Calculated properties

Calculations on orthorhombic WV2HfN4 [No. 25] (constrained to the HfNb2WN4 lattice) with PBEsol+DMFT yield an electronic specific heat coefficient Cel/T of 14.680 mJ/(mol K²).
Calculations on Li2RuO3 [Immm] with PBEsol+DMFT yield an electronic specific heat coefficient Cel/T of 25.008 mJ/(mol K²).
Calculations on tetragonal FeTa5 [No. 123] (under biaxial strain of +2.4% in the (100) plane) with PBEsol+DMFT yield an electronic specific heat coefficient Cel/T of 16.446 mJ/(mol K²).
Calculations on tetragonal Al5CoIr4 [No. 123] (under biaxial strain of -1.2% in the (001) plane) with PBEsol+DMFT yield an electronic specific heat coefficient Cel/T of 8.72 mJ/(mol K²).
Calculations on the (100) surface plane of monoclinic Ni2Pt [No. 12] (slab thickness = 3.9 Å) with PBEsol+DMFT yield an electronic specific heat coefficient Cel/T of 61.35 mJ/(mol K²).
With PBEsol+DMFT, we obtain for costibite CoSbS [Pmn21] an electronic specific heat coefficient Cel/T of 0.561 mJ/(mol K²).
Calculations on the (311) surface plane of fcc Pd (slab thickness = 3.5 Å) with PBEsol+DMFT yield an electronic specific heat coefficient Cel/T of 6.667 mJ/(mol K²).
With PBEsol+DMFT, we obtain for the (100) surface plane of tetragonal Al3Co4Ta [No. 139] (slab thickness = 4.1 Å) an electronic specific heat coefficient Cel/T of 19.416 mJ/(mol K²).
With PBEsol+DMFT, we obtain for tetragonal AlRh4 [No. 87] an electronic specific heat coefficient Cel/T of 17.395 mJ/(mol K²).
With PBEsol+DMFT, we obtain for trigonal TiNb2Pb3O9 [No. 164] an electronic specific heat coefficient Cel/T of 16.23 mJ/(mol K²).
With PBEsol+DMFT, we obtain for orthorhombic Fe4Cs2Sb3P [No. 38] an electronic specific heat coefficient Cel/T of 71.68 mJ/(mol K²).
With PBEsol+DMFT, we obtain for CoCu2Sn2 [P3m1] (at 16 GPa) an electronic specific heat coefficient Cel/T of 5.630 mJ/(mol K²).
Calculations on the (101) surface of VIr3In2 [P4/mmm] (5.6 Å film) with PBEsol+DMFT yield an electronic specific heat coefficient Cel/T of 10.032 mJ/(mol K²).
With PBEsol+DMFT, we obtain for orthorhombic Mo4TiNb [No. 65] an electronic specific heat coefficient Cel/T of 8.916 mJ/(mol K²).
With PBEsol+DMFT, we obtain for monoclinic Rh2CoSe4 [No. 12] (shear strain of +3.6% between the [001] and [010] directions) an electronic specific heat coefficient Cel/T of 15.372 mJ/(mol K²).
Calculations on the (100) surface plane of monoclinic CoIr2 [No. 12] (slab thickness = 9.3 Å) with PBEsol+DMFT yield an electronic specific heat coefficient Cel/T of 23.604 mJ/(mol K²).